Crystal; Space group; Functional; Cell volume V (Z = 2) [Å³]
VAl; No. 51; PET-MAD-S 1.6 (machine-learned potential); 56.30